DFT results

* Sc2Ag2Zn15 (R-3m, no. 166): DFT (r2SCAN) states at the Fermi level per eV per atom of its element (Sc 3d) 1.34, states at the Fermi level per eV per atom of its element (Ag 4d) 0.034, states at the Fermi level per eV per atom of its element (Zn 3d) 0.008
* Cu4SnGeS6 (Cm, no. 8): DFT (r2SCAN) lowest optical phonon at the zone centre (negative if imaginary) 60.65 cm⁻¹
* UO2Cl2 (Pnma, no. 62), O-site F, 4c site (0.3, 0.25, 0.94), in equilibrium with the host's decomposition products: r2SCAN with HSE06 band edges (remark: further charges may be stable) formation energy with Fermi level in mid gap 0.12 eV
* CuAu-ordered Ga2AsP, P vacancy defect: DD-RSH-CAM (remark: further charges may be stable) transition level above valence band (+3/+1) 0.09 eV, transition level below conduction band (+3/+1) 1.81 eV, transition level above valence band (+1/-1) 1.02 eV, transition level below conduction band (+1/-1) 0.88 eV, transition level above valence band (-1/-2) 1.84 eV, transition level below conduction band (-1/-2) 0.06 eV
* Sc4AlC2Sb (P-6m2, no. 187): DFT (r2SCAN) interband ε2 (3 eV) 7.9, interband ε2 (5 eV) 8.4
* SrSnHgO2I2 (Cm, no. 8): MACE-MPA-0 (machine-learned potential) lowest optical phonon at the zone centre (negative if imaginary) 41.40 cm⁻¹
* Ca2GeSiN4 (I-4, no. 82): DFT (r2SCAN) elastic constant (C11) 334 GPa, elastic constant (C12) 73.3 GPa, elastic constant (C13) 105 GPa, elastic constant (C33) 128 GPa, elastic constant (C44) 104 GPa, elastic constant (C66) 34.8 GPa
* KCaUBr6 (P-31c, no. 163): hybrid DFT (HSE06) theoretical band gap 3.3 eV
* Na10YbSn12 (I-43m, no. 217): DFT (r2SCAN) mean Bader charge (Na) 0.81 e, mean Bader charge (Yb) 1.32 e, mean Bader charge (Sn) -0.79 e
* RuSi2O6 (P21/c, no. 14): DFT (r2SCAN) volume 12 Å³ per atom
* Mg3Rh3In (R-3m): DFT (r2SCAN) elastic constant (C11) 208 GPa, elastic constant (C12) 79.2 GPa, elastic constant (C13) 69.7 GPa, elastic constant (C33) 174 GPa, elastic constant (C44) 61.8 GPa, elastic constant (C14) 6.3 GPa
* Hf4SbN4Te (P-3m1, no. 164): DFT (r2SCAN) magnetic moment 0.0 μB per atom